First-principles data

GaZn2Ag3Mg3 in P-62m, hexagonal / DFT-r2SCAN / Im ε_inter at ħω = 0.5 eV: 140 / Im ε_inter at ħω = 0.75 eV: 82 / Im ε_inter at ħω = 1 eV: 51 / Im ε_inter at ħω = 1.25 eV: 25 / Im ε_inter at ħω = 1.5 eV: 27 / Im ε_inter at ħω = 2 eV: 25
Sn2SeS in Pmn21, orthorhombic / r2SCAN+rVV10 / vibrational free energy F_vib at T = 50 K: 22 meV/atom / vibrational free energy F_vib at T = 100 K: 16 meV/atom / vibrational free energy F_vib at T = 200 K: -11 meV/atom / vibrational free energy F_vib at T = 298 K: -49 meV/atom / vibrational free energy F_vib at T = 600 K: -209 meV/atom / vibrational free energy F_vib at T = 1000 K: -481 meV/atom
Fm-3m Au(111) on Fm-3m K2Te(111) / r2SCAN+rVV10 / shortest film–substrate distance: 2.94 Å / interface dipole: 3.02 eV
TiSi in P4/mmm, tetragonal / DFT (LDA) / lowest zone-center optical phonon frequency (negative if imaginary): 232.5 cm-1